Computed values

| compound | space group | functional | remark | result |
|---|---|---|---|---|
| RhAs₃ | Im3̄ | PBE | - | volume of the conventional unit cell (Z = 8) 628.2 Å³ |
| CsLuO₂ | P6₃/mmc | HSE06 | - | volume of the conventional unit cell 141.7 Å³; number of atoms in the cell 8 |
| Hg₄TeS₃ | P4̄3m | PET-OMat-S+D3(BJ) (machine-learned potential) | - | volume of the conventional unit cell 225.2 Å³; number of atoms in the cell 8 |
| Ta₃Nb₃C₄ | Amm2 | mBEEF | - | volume of the conventional unit cell 235.9 Å³; number of formula units Z 2; volume per atom 11.80 Å³ |
| NaTa₇Ge₇Sb₇ | P4/nmm | r2SCAN+rVV10 | - | volume of the conventional unit cell (44 atoms) 862.0 Å³ |
| CsCl-type IrAl | - | r2SCAN | - | volume of the conventional unit cell 26.76 Å³; number of formula units Z 1 |
| CsRbKNaS₂ | Pmm2 | PBEsol | - | volume of the conventional unit cell 187.4 Å³; number of formula units Z 1 |
| Cu₂Hg₂SnSe₅ | P2₁ | r2SCAN+rVV10 | - | volume of the conventional unit cell 1008 Å³; number of atoms in the cell 40; volume per atom 25.19 Å³ |
| SrZrO₃ | Cmcm | rigid-ion Morse (force field) | - | volume of the conventional unit cell 563.0 Å³; number of formula units Z 8; volume per atom 14.08 Å³ |
| ZrAu₆Al | P4/mmm | rMS-RPBEl | - | volume of the conventional unit cell 139.9 Å³; number of formula units Z 1 |
| NaFeZr2F11 | C2/m | r2SCAN | - | volume of the conventional unit cell (Z = 2) 431.4 Å³ |
| Tl₂Mo₉S₁₁ | R3̄c | r2SCAN | - | volume of the conventional unit cell (hexagonal axes, Z = 6) 2711 Å³; volume per atom 20.54 Å³ |
| cubic LaTiO₃ | Pm3̄m | LDA | - | volume of the conventional unit cell (Z = 1) 58.38 Å³ |
| MgNbO₄ | P1̄ | r2SCAN+rVV10 | - | volume of the conventional unit cell (12 atoms) 147.2 Å³ |
| UOsSi | Pnma | r2SCAN | - | volume of the conventional unit cell 215.8 Å³; number of atoms in the cell 12 |
| U₂O₂Cl₅ | Cmmm | MACE-MPA-0 (machine-learned potential) | - | volume of the conventional unit cell (Z = 2) 494.0 Å³ |
| Bi₂(CO₃)F₄ | Ama2 | rev-vdW-DF2 | - | volume of the conventional unit cell 526.0 Å³; number of formula units Z 4 |
| Cu₅NiGa₂S₈ | P4̄2m | r2SCAN | - | volume of the conventional unit cell 285.8 Å³; number of formula units Z 1 |
| YAuP2 | I-4m2 | PBEsol | - | volume of the conventional unit cell 154.8 Å³; number of formula units Z 2; volume per atom 19.35 Å³ |
| CrAg₅ | C2/m | optB88-vdW | - | volume of the conventional unit cell 207.9 Å³; number of atoms in the cell 12 |
| CsFe(SO₄)₂ | P3̄ | r2SCAN+U | - | volume of the conventional unit cell (Z = 1) 184.4 Å³ |
| Mg₂NiO₃ | Immm | MACE-MPA-0 (machine-learned potential) | - | volume of the conventional unit cell (Z = 2) 115.3 Å³ |
| SrCaAg₂O₄ | C2/m | r2SCAN | - | volume of the conventional unit cell 464.6 Å³; number of formula units Z 4; volume per atom 14.52 Å³ |
| Co2PtAl4 | Imm2 | EAM (force field) | doubtful: it relaxed to a cell whose proportions differ from the given one's by over 8% | volume of the conventional unit cell (14 atoms) 201.8 Å³ |